Calculated properties

Sr10(PO4)6S [P-3, trigonal], electron transport
functional: r2SCAN+SOC
Seebeck coefficient at 900 K and a carrier concentration of 1e+18 cm⁻³: -634 uV/K
Seebeck coefficient at 900 K and a carrier concentration of 1e+19 cm⁻³: -436 uV/K
Seebeck coefficient at 900 K and a carrier concentration of 1e+20 cm⁻³: -243 uV/K
Seebeck coefficient at 900 K and a carrier concentration of 1e+21 cm⁻³: -68 uV/K

PdGeTeO6 [P-31c, trigonal]
functional: DFT-r2SCAN
ΔE_hull: 30 meV per atom
atomisation energy per atom: 4.15 eV atom⁻¹
density ρ: 6.50 g/cm³
DFT+SOC formation energy: -1.113 eV atom⁻¹

ScHOSe [P2_1/m, monoclinic]
functional: MS2
formation enthalpy: -1.91 eV atom⁻¹

Hf4PdCu [P4/mmm, tetragonal]
functional: DFT-HSE06
remark: without LO-TO splitting
highest Γ-point phonon frequency: 171 cm⁻¹